Calculated properties

Task: estimate the r2SCAN+U result for Mn2FeGaO6 (P1).
Answer: net spin moment 0.30 μB per atom

Task: estimate the HSE12s result for rutile VO2 (P42/mnm).
Answer: net spin moment 0.33 μB per atom

Q: What does LDA+U give for BaNiO2 (P3121) (magnetic configuration: parallel)?
A: The net spin moment is 0.50 μB per atom.

Q: What does r2SCAN+rVV10 give for C12H12Cu2N2O10 (P-1)?
A: The net spin moment is 0.00 μB per atom.